Computed values

[r2SCAN+rVV10 with HSE06 band edges] Mg4TeSe2S (P-4m2), F on Se's site, in the growth that favours it most (remark: further charges may be stable): defect formation energy ΔHD,q (q = +1, EF = EV) = -0.01 eV, defect formation energy ΔHD,q (q = -1, EF = EV) = 4.03 eV, defect formation energy ΔHD,q (q = -2, EF = EV) = 7.53 eV
[r2SCAN with HSE06 band edges] calcium magnesium oxide (Ca3MgO4) (Cmmm), lithium at the calcium position, 2a site, fractional coordinates 0, 0, 0, growth limit where the defect forms most readily: defect formation energy ΔHD,q (q = +1, EF = EV) = 0.98 eV, defect formation energy ΔHD,q (q = 0, EF = EV) = 1.26 eV, defect formation energy ΔHD,q (q = -1, EF = EV) = 2.04 eV
[r2SCAN with HSE06 band edges] ordered Ge0.75Si0.25O2 (P3221), germanium-on-silicon antisite, Δμ at the growth limit of lowest defect ΔHf: defect formation energy ΔHD,q (q = 0, EF = EV) = 0.27 eV
[r2SCAN with HSE06 band edges] zircon-type ScVO4, interstitial oxygen, Δμ at the growth limit of lowest defect ΔHf: defect formation energy ΔHD,q (q = +2, EF = EV) = 1.47 eV, defect formation energy ΔHD,q (q = +1, EF = EV) = 1.67 eV, defect formation energy ΔHD,q (q = 0, EF = EV) = 2.69 eV, defect formation energy ΔHD,q (q = -1, EF = EV) = 5.78 eV, defect formation energy ΔHD,q (q = -2, EF = EV) = 8.32 eV
[r2SCAN with HSE06 band edges] barium hafnium titanium oxide (Ba2HfTiO6) (P4mm), potassium at the barium position, Δμ at the growth limit of lowest defect ΔHf (remark: further charges may be stable): defect formation energy ΔHD,q (q = -1, EF = EV) = 1.78 eV
[r2SCAN+rVV10 with HSE06 band edges] CdZn4Te4S (Imm2), Cd on Zn's site, site 4d at 0 0.2 0.05, in the growth that favours it most: defect formation energy ΔHD,q (q = 0, EF = EV) = 0.13 eV
[r2SCAN with HSE06 band edges] ordered Mg0.75Zn0.25S (P-43m), fluorine at the sulfur position, Δμ at the growth limit of lowest defect ΔHf (remark: further charges may be stable): defect formation energy ΔHD,q (q = +1, EF = EV) = -1.14 eV, defect formation energy ΔHD,q (q = 0, EF = EV) = 2.23 eV, defect formation energy ΔHD,q (q = -1, EF = EV) = 5.55 eV
[r2SCAN with HSE06 band edges] silver zinc aluminum sulfide (AgZn2AlS4) (I-42m), indium at the zinc position, Δμ at the growth limit of lowest defect ΔHf (remark: further charges may be stable): defect formation energy ΔHD,q (q = +1, EF = EV) = -1.30 eV, defect formation energy ΔHD,q (q = -1, EF = EV) = 4.18 eV
[r2SCAN+rVV10 with HSE06 band edges] strontium magnesium arsenide (Sr2MgAs2) (Cmc21), iron at the magnesium position, Δμ at the growth limit of lowest defect ΔHf: defect formation energy ΔHD,q (q = +2, EF = EV) = 0.51 eV, defect formation energy ΔHD,q (q = +1, EF = EV) = 0.14 eV, defect formation energy ΔHD,q (q = 0, EF = EV) = 0.74 eV, defect formation energy ΔHD,q (q = -1, EF = EV) = 2.18 eV
[r2SCAN with HSE06 band edges] Ba3P6O6N8 (P-3), fluorine at the oxygen position, chemical potentials set by the host's decomposition products (remark: further charges may be stable): defect formation energy ΔHD,q (q = 0, EF = EV) = 2.56 eV, defect formation energy ΔHD,q (q = -1, EF = EV) = 5.06 eV
[r2SCAN with HSE06 band edges] Ag2CuAsS4 (I-4), silver vacancy defect, Wyckoff 2c, x = 0, y = 0.5, z = 0.25, in the chemical potential limit that most favors the defect: defect formation energy ΔHD,q (q = 0, EF = EV) = 0.88 eV, defect formation energy ΔHD,q (q = -1, EF = EV) = 0.97 eV